CrSnS2 [R-3m] was studied in r2SCAN, where its elastic constant (C11) equals 107 GPa, its elastic constant (C12) equals 38.3 GPa, its elastic constant (C13) equals 36.2 GPa, its elastic constant (C33) equals 192 GPa, its elastic constant (C44) equals 14.5 GPa and its elastic constant (C14) equals 0.6 GPa.

SrSi7N10 [Pc] was studied in r2SCAN, where its elastic constant (C46) equals -10.0 GPa.

Within r2SCAN, AlGe [Cmc21] is found to have an elastic constant (C11) of 127 GPa, an elastic constant (C12) of 18.3 GPa, an elastic constant (C13) of 14.6 GPa, an elastic constant (C22) of 160 GPa, an elastic constant (C23) of 51.0 GPa and an elastic constant (C33) of 164 GPa.

BaSrCuZn [R3m] was studied in r2SCAN+rVV10, where its elastic constant (C11) equals 39.0 GPa, its elastic constant (C12) equals 20.4 GPa, its elastic constant (C13) equals 9.9 GPa, its elastic constant (C33) equals 25.5 GPa, its elastic constant (C44) equals 4.7 GPa and its elastic constant (C14) equals 1.9 GPa.

Ba2CdAs2 [Cmc21] was studied in r2SCAN+rVV10 and r2SCAN, where its elastic constant (C44) equals 19.7 GPa, its elastic constant (C55) equals 30.2 GPa and its elastic constant (C66) equals 30.6 GPa.

Within r2SCAN, MgIrGe [Pnma] is found to have an elastic constant (C44) of 29.2 GPa, an elastic constant (C55) of 60.2 GPa and an elastic constant (C66) of 42.6 GPa.

Within r2SCAN+rVV10, Tm2(C2O4)3·6H2O [P-1] is found to have an elastic constant (C11) of 69.5 GPa, an elastic constant (C12) of 23.8 GPa, an elastic constant (C13) of 49.9 GPa, an elastic constant (C22) of 46.4 GPa, an elastic constant (C23) of 25.3 GPa and an elastic constant (C33) of 98.2 GPa.

Within r2SCAN+U, CoMoO3(SeO3)·H2O [P-1] is found to have an elastic constant (C45) of -14.1 GPa, an elastic constant (C46) of 1.3 GPa and an elastic constant (C56) of 0.2 GPa.